Computed values

When an Al$_{\mathrm{i}}$ center in Al$_2$Ca$_3$P$_4$ (C2/c) (in the growth that favours it most) is calculated with r2SCAN with HSE06 band edges, the midgap formation energy is 2.25 eV.
We ran r2SCAN on Al$_5$Ga$_4$ (Cmmm) and found that its 400–700 nm absorption cross section per volume of a sphere in water in the small-particle limit is 3.1 μm²/μm³ and its 700–1350 nm absorption cross section per volume of a sphere in water in the small-particle limit is 1.0 μm²/μm³.
When AuRh$_2$Ta$_2$ (P4/mbm) is calculated with r2SCAN, the 400–700 nm absorption cross section per volume of a sphere in water in the small-particle limit is 11 μm²/μm³ and the 700–1350 nm absorption cross section per volume of a sphere in water in the small-particle limit is 5.1 μm²/μm³.
We ran r2SCAN+rVV10 on WMo2Te2Se2S2 (P3m1) and found that its ΔE$_{hull}$ is 70 meV per atom, its cohesive energy is 4.70 eV per atom, its ρ$_{calc}$ is 7.19 g/cm3 and its spin-orbit-corrected formation energy per atom is -0.577 eV per atom.